{"formula": "InBNP", "sg": "R3m", "case": "at 5 GPa", "xc": "mBJ", "calculated minimum direct band gap [eV]": 1.096}
{"formula": "MnSnSb2O8", "sg": "Cmmm", "case": "for T = 600 K", "xc": "r²SCAN+U", "third-order force as a percentage of the second-order force for classical thermal displacements": 20, "four-phonon percentage of the total scattering rate of heat-carrying phonons": 8, "wave-like tunneling share of κL in percent": 4}
{"formula": "SrS2 (strontium disulfide)", "sg": "I4/mcm", "xc": "r2SCAN", "effective mass of electrons [m0]": 0.57}
{"formula": "Al(SO4)(OH)", "sg": "C2/c", "xc": "r2SCAN", "remark": "has imaginary modes", "phonon ω_min (imaginary modes negative) [cm-1]": -71, "highest phonon frequency ω_max [cm-1]": 3755, "frequency of the highest longitudinal optical (LO) mode at the Γ point [cm-1]": 3755}
{"formula": "Zn0.6Ho0.4O1.2/GaN", "xc": "r²SCAN with hybrid band edges", "remark": "a learned potential made the glass; 4f levels left out", "valence band discontinuity (barrier for holes) [eV]": 0.84}
{"formula": "AgAlS2 (silver aluminum disulfide)", "sg": "P4_2/m", "case": "constrained to the AgAlSe2 lattice", "xc": "HSE06", "min. optical phonon freq. at Γ (imag. as negative) [cm-1]": 47.69}
{"formula": "Zn3Al3Sb2AsSe3", "sg": "Cm", "xc": "r²SCAN+D3(BJ)-ATM", "hole effective mass (harmonic mean over directions) [m0]": 0.267, "mixing enthalpy with respect to R3m ZnAlAsSe and R3m ZnAlSbSe [meV per atom]": 1.511}
{"formula": "La10As3Se7", "sg": "C2/m", "xc": "r²SCAN+rVV10", "La–As nearest-neighbor distance [Å]": 3.00, "La–Se nearest-neighbor distance [Å]": 3.05}
{"formula": "Co13Ni2", "sg": "P-1", "xc": "r2SCAN", "modulus of rigidity (G) [GPa]": 86.7, "Young's modulus E [GPa]": 228, "ν": 0.32, "density ρ [g/cm^3]": 8.93, "bulk modulus [GPa]": 205, "universal anisotropy": 3.5}
{"formula": "CuInGeS4", "sg": "I-4", "xc": "r2SCAN", "mean Bader charge on copper atoms [e]": 0.55, "mean Bader charge on indium atoms [e]": 1.34, "mean Bader charge on germanium atoms [e]": 1.39, "mean Bader charge on sulfur atoms [e]": -0.82}
{"formula": "C24H24Cl6Cu2N4O8 (010)", "sg": "P-1", "case": "outermost layer 2 N (out of N2Cl), subsurface half a layer of H, C2H (out of C3OH), H, C, C, H (out of HCl), C, C (out of CH), 2 H (out of CH2), CH, C (out of CH), CH (out of CH2) and CH, from the bulk band edges", "xc": "HSE06", "surface ionization potential [eV]": 7.0}
{"formula": "scheelite-type strontium chromate(VI)", "case": "(001)-oriented surface, 6.1 Å thick", "xc": "PBEsol", "surface ionization potential [eV]": 7.0}
{"formula": "Hf3SSe2Te3", "sg": "P3m1", "case": "-4.5% (0001) biaxial strain, out-of-plane dimension fixed", "xc": "r²SCAN+D3(BJ)", "mean density of states in a window of roughly ±0.2 eV centred on EF [states/eV per atom]": 0.242, "strain energy [meV per atom]": 44.47, "average in-plane stress (σxx + σyy)/2 (tensile > 0) [GPa]": -6.574}
{"formula": "NASICON NTP", "xc": "r2SCAN", "rms displacement of Na along c at 298 K [Å]": 0.088, "root-mean-square displacement of sodium perpendicular to the c axis at 298 K [Å]": 0.160, "rms displacement of Ti along c at 298 K [Å]": 0.064, "root-mean-square displacement of titanium perpendicular to the c axis at 298 K [Å]": 0.068, "rms displacement of P along c at 298 K [Å]": 0.073, "root-mean-square displacement of phosphorus perpendicular to the c axis at 298 K [Å]": 0.064}
{"formula": "CaSc3Se4", "sg": "Cmmm", "xc": "r2SCAN", "atomic volume [Å^3/atom]": 22}
{"formula": "Sc5AlSn3", "sg": "P63/mcm", "xc": "r2SCAN", "magnetic transition temperature from mean-field theory (MFT) [K]": 74, "TCW [K]": 51}
{"formula": "Y6TeSe2S3", "sg": "C2/m", "xc": "r2SCAN", "color coordinate L*": 78, "colour parameter a*": -1, "b* (CIELAB color)": 28, "chroma in the CIE L*a*b* colour space": 28}
{"formula": "YAgHfS4", "sg": "Imma", "xc": "r2SCAN", "per-axis rms displacement of Ag atoms from equilibrium at 298 K [Å]": 0.132, "per-axis rms displacement of Y atoms from equilibrium at 298 K [Å]": 0.106, "per-axis rms displacement of Hf atoms from equilibrium at 298 K [Å]": 0.094, "per-axis rms displacement of S atoms from equilibrium at 298 K [Å]": 0.097}
{"formula": "Ca4ZnIn3", "sg": "P4/mmm", "xc": "r2SCAN", "remark": "metallic, and in good metals electrons carry most of the heat", "bulk-to-shear modulus ratio": 1.55, "longitudinal speed of sound [km s⁻¹]": 4.03, "transverse wave speed cT [km s⁻¹]": 2.38, "vm [km s⁻¹]": 2.63, "ΘD [K]": 260, "amorphous limit of the lattice thermal conductivity [W/(m K)]": 0.54}
{"formula": "I41/amd TiO2(101) on Pnnm OsP2(001)", "xc": "r²SCAN+rVV10 with HSE06 band edges", "valence band offset of TiO2 with respect to OsP2 [eV]": -3.06, "conduction band offset of TiO2 with respect to OsP2 [eV]": -0.848}
{"formula": "rhombohedral lithium metatantalate", "case": "V_Li migration, charge state -1", "xc": "HSE06", "remark": "not checked against measurements", "energy barrier of the shortest elementary jump (3.75 Å) [eV]": 1.19}
{"formula": "Cu2ZnSiSe4", "sg": "Pmn21", "case": "at 300 K", "xc": "r2SCAN", "intragranular κ_lat along the a axis (grain size 100 nm) [W/(m K)]": 2.3, "b-axis lattice thermal conductivity of a single 100 nm grain [W/(m K)]": 1.8, "lattice thermal conductivity along the c axis within a single 100 nm grain [W/(m K)]": 2.3}
{"formula": "La2MnRh3Ge4", "sg": "P-4m2", "xc": "r2SCAN", "atomic volume [Å^3/atom]": 19}
{"formula": "C14H11LiO4", "sg": "P-1", "xc": "r²SCAN+rVV10", "second-order elastic constant C44 [GPa]": 6.6, "second-order elastic constant C55 [GPa]": 5.7, "second-order elastic constant C66 [GPa]": 7.2, "second-order elastic constant C14 [GPa]": -1.9, "second-order elastic constant C15 [GPa]": -1.2, "second-order elastic constant C16 [GPa]": 6.8}